First-principles data

DFT-PBEsol predicts that the (100) surface of LuHOSe in P21/m (15.2 Å film) has an E_vac − E_CBM of 3.0 eV. DFT-PBEsol gives YZrTi2P2 in I4mm a frequency of the lowest Γ-point optical mode (negative values denote imaginary frequencies) of 148.6 cm^-1. r2SCAN+U predicts that MnHfTaO6 in P4_2nm has a Curie-Weiss temperature θ_CW of -24 K. r2SCAN shifted to the HSE06 gap+SOC predicts that AcIBrF in R3m has a n(0) of 1.92, an electronic dielectric constant of 3.70, a 589 nm refractive index of 1.97, a birefringence in the long-wavelength limit of 0.026, a birefringence Δn at 589 nm of 0.028 and an Abbe number of 28. DFT (r2SCAN) predicts that BaPtGe3 in I4mm has a mean on-site interatomic force constant (IFC) for Ba of 89 N/m, a mean on-site interatomic force constant (IFC) for Pt of 135 N/m and a mean on-site interatomic force constant (IFC) for Ge of 98 N/m. r2SCAN+rVV10 gives the 1L-WSSe (S side down)/TaS2 interface a work of separation without relaxation of 0.323 J/m2, a monolayer–substrate separation of 3.218 Å, a work function Φ of the contact of 6.134 eV and a vacuum-level shift ΔE_vac upon sheet adsorption of -1.015 eV. DFT (r2SCAN) gives La4MgSi3O13 in P6_3 (evaluated at temperature T = 300 K) a phonon thermal conductivity (κ_ph) of 1.7 W/mK, an isotopically pure κ_ph of 1.7 W/mK, a lattice thermal conductivity of a polycrystal with 100 nm grains of 1.4 W/mK, a lattice thermal diffusivity α_L of 0.73 mm²/s, a volumetric heat capacity at constant volume of 2.29 MJ/(m³ K) and a specific-heat-weighted anharmonic phonon linewidth in percent of frequency of 3.6. r2SCAN+rVV10 gives Sr2LaSnSe5 in Cmc2_1 an average QTAIM atomic volume of Sr of 20.2 Å^3, an average QTAIM atomic volume of La of 22.1 Å^3, an average QTAIM atomic volume of Sn of 21.7 Å^3 and an average QTAIM atomic volume of Se of 35.3 Å^3.